DFT results

| compound | space group | system | functional | remark | result |
|---|---|---|---|---|---|
| Ga3AlN2P2 | P3m1, trigonal | substitutional oxygen on the nitrogen site (next to 1 Al and 3 Ga), sublattice concentration 1/8 | r2SCAN | - | substitutional energy -1.67 eV |
| AgGa5Al4 | C2/m | - | r2SCAN | - | g(E_F) 0.33 per eV per atom |
| Ag2ZnIn2S5 | Cm, monoclinic | silver vacancy defect, under growth conditions most conducive to the defect, on the 2a site at (0.21, 0, 0.21) | r2SCAN with HSE06 band edges | - | defect formation enthalpy with the Fermi energy at midgap 0.26 eV |
| MgHfIrPt | I-4m2, tetragonal | Ir-193 Moessbauer spectrometry | r2SCAN | - | Ir Mössbauer isomer shift with respect to iridium metal 0.69 mm/s |
| InGa2B2Sb5 | R3m | - | SCAN+rVV10 | - | volume 25.2 Å^3/atom |
| KNaRe2O8 | C2/m, monoclinic | - | r2SCAN | - | r2SCAN gap without SOC 4.75 eV |
| Rb5(HF2)F4·2H2O | Pccn, orthorhombic | - | r2SCAN | - | isochoric specific heat capacity (298 K) 0.553 kJ/(kg K) |
| α-Zr2N2S | - | - | r2SCAN | - | absolute value of eQV_zz/h at the nitrogen nucleus 0.313 MHz; highest nuclear quadrupole resonance frequency of nitrogen 0.235 MHz; principal EFG component V_zz at the S site 2.63 ×10²¹ V/m²; sulfur electric field gradient (EFG) asymmetry parameter 0.00; absolute value of eQV_zz/h at the sulfur nucleus 4.42 MHz; highest nuclear quadrupole resonance frequency of sulfur 2.21 MHz |
| cesium hexachlorotantalate(V) | C2/m, monoclinic | - | PBEsol | doubtful | m_h* (harmonic average over directions) 3.960 m0 |
| TiTaPtAl5 | P4/mmm | - | PBEsol | - | lowest ω_opt(Γ) (< 0 if imaginary) 70.48 cm-1; basal-plane resistivity due to electron-phonon scattering at room temperature 78.03 uOhm cm; phonon-induced electrical resistivity in the c direction at room temperature 120.3 uOhm cm; electron-phonon interaction constant lambda 0.902; 300 K electron mean free path 2.651 nm |
| Ba3Si2As4 | C2/c, monoclinic | substitutional oxygen on the arsenic site, on the 8f position with (x, y, z) = (0.24, 0.43, 0.25) | r2SCAN+rVV10 with HSE06 band edges | - | donor level (+/0) above E_v 1.31 eV; donor level (+/0) below E_c 0.02 eV |
| CaLaNiSi | R3m | - | r2SCAN+rVV10 | - | real part of the relative permittivity at 633 nm -3.3; imaginary part of the dielectric constant at a wavelength of 633 nm 11 |
| Mg2ZrO4 | Fd-3m, cubic | neutral oxygen vacancy defect, 28-atom host supercell | r2SCAN0 | - | calculated largest gap near E_F 3.464 eV; calculated gap between the highest occupied and lowest unoccupied levels 3.391 eV |
| CuScW2O8 | P-1 | holes | r2SCAN + spin-orbit coupling | The undoped crystal's own electrons and holes change the coefficient by 10 μV/K or more up to 10¹⁹ per cm³ at 900 K, and the second set's often at heavier doping and lower temperature too. Those values, of which some even have their sign reversed, hang on the gap, and on giving electrons and holes the same relaxation time. r2SCAN usually makes a gap too narrow. HSE06 gives these bands a gap of 2.08 eV | thermopower at 600 K for a doping level of 1e+18 cm⁻³ 741 μV/K; thermopower at 600 K for a doping level of 1e+19 cm⁻³ 544 μV/K; thermopower at 600 K for a doping level of 1e+20 cm⁻³ 348 μV/K; thermopower at 600 K for a doping level of 1e+21 cm⁻³ 163 μV/K |
| NaIn2I3 | Immm, orthorhombic | - | r2SCAN+rVV10 shifted to the HSE06 gap | - | RI at 589 nm (along a) 2.57; n (E ∥ b, λ = 589 nm) 2.87; refractive index at 589 nm for light polarized along c 2.67 |
| TlAuS | Pmma | (012) surface | r2SCAN | - | E_surf 0.27 J m⁻² |
| ZnSnSiO5 | P-1, triclinic | - | r2SCAN+rVV10 | - | volume 11.2 Å^3/atom |
| barium magnesium carbonate | R-3, rhombohedral | native oxygen interstitial | r2SCAN with HSE06 band edges | further charges may be stable | zero-phonon transition energy for electron capture by the q = 0 defect 3.65 eV; relaxation energy for electron capture in charge state 0 4.16 eV |
| HgZn3Te4 | Pmn21, orthorhombic | start: r²SCAN, carriers: electrons | G0W0@r2SCAN | - | smallest principal electron effective mass (G₀W₀) 0.09 m0; maximum eigenvalue of the G0W0 electron effective mass tensor 0.12 m0; assured DOS mass m_d* for electrons from G₀W₀ 0.10 m0; electron Fermi-surface complexity factor from one-shot GW 0.9; assured electron complexity factor (G0W0) 0.9 |
| MgZrN2 | R-3m | Zr on Mg's site, in the growth that favours it most | r2SCAN with HSE06 band edges | - | defect formation energy of the +2 charge state for E_F at the valence band edge -3.72 eV; defect formation energy of the +1 charge state for E_F at the valence band edge -1.69 eV; defect formation energy of the 0 charge state for E_F at the valence band edge 0.35 eV |
| Na2BiInSe4 | P2/m, monoclinic | - | HSE06 | - | electron band mass 0.19 m0 |
| Mn2Sn | P63/mmc, hexagonal | - | r2SCAN | - | formation energy -0.01 eV/atom |
| tin sesquiselenide | Cc, monoclinic | - | r2SCAN+rVV10 | - | bulk modulus divided by modulus of rigidity 2.10; longitudinal speed of sound 2.54 km/s; transverse sound velocity 1.37 km/s; Debye sound velocity v_D 1.53 km/s; Debye characteristic temperature 144 K; minimum lattice contribution to the thermal conductivity 0.30 W m⁻¹ K⁻¹ |
| CuInTiSe3 | P21/m, monoclinic | - | HSE06 | - | calculated smallest valence-to-conduction band separation at the same k-point 0.41 eV; calculated E_g (with SOC) 0.26 eV; calculated min. direct gap (incl. SOC) 0.43 eV |